Simulation summary

Task: estimate the r2SCAN with HSE06 band edges result for nickel substituting for indium (Ni_In) in indium antimonate in P21/c.
Answer: unpaired electrons (charge +1) 0.00, unpaired electrons (charge 0) 1 and unpaired electrons (charge -1) 2

Task: estimate the r2SCAN with HSE06 band edges result for the boron vacancy (V_B) in B5NaO9Pb in P21/c (site 4e at 0.41 0.56 0.13).
Answer: unpaired electrons (charge +2) 1, unpaired electrons (charge +1) 0.00, unpaired electrons (charge 0) 1, unpaired electrons (charge -1) 0.00 and unpaired electrons (charge -3) 0.00

Q: What does r2SCAN+rVV10 with HSE06 band edges give for the nitrogen vacancy (V_N) in C5H5AgClN3O3 in P21212 (site 4c at 0.07 0.65 0.17)?
A: The unpaired electrons (charge +1) is 0.00, the unpaired electrons (charge 0) is 1 and the unpaired electrons (charge -1) is 0.00.

Q: What does r2SCAN with HSE06 band edges give for lithium substituting for calcium (Li_Ca) in CaGeO5Zr in P-1 (remark: further charges may be stable)?
A: The unpaired electrons (charge +2) is 1, the unpaired electrons (charge 0) is 1 and the unpaired electrons (charge -1) is 0.00.

Q: What does r2SCAN with HSE06 band edges give for a silicon self-interstitial (Si_i) in chalcopyrite beryllium silicon nitride?
A: The unpaired electrons (charge +4) is 0.00, the unpaired electrons (charge +2) is 0.00, the unpaired electrons (charge +1) is 1 and the unpaired electrons (charge 0) is 0.00.

Task: estimate the r2SCAN with HSE06 band edges result for nitrogen substituting for tellurium (N_Te) in ruthenium ditelluride in Pa-3 (remark: further charges may be stable).
Answer: unpaired electrons (charge +3) 0.00 and unpaired electrons (charge +2) 1

Task: estimate the r2SCAN with HSE06 band edges result for titanium substituting for tantalum (Ti_Ta) in barium lanthanum tantalum oxide Ba2LaTaO6 in C2/m.
Answer: unpaired electrons (charge 0) 1, unpaired electrons (charge -1) 0.00 and unpaired electrons (charge -2) 1

Q: What does r2SCAN with HSE06 band edges give for Ba on K's site in KBePO4 in Pna21 (remark: further charges may be stable)?
A: The unpaired electrons (charge +1) is 0.00 and the unpaired electrons (charge 0) is 1.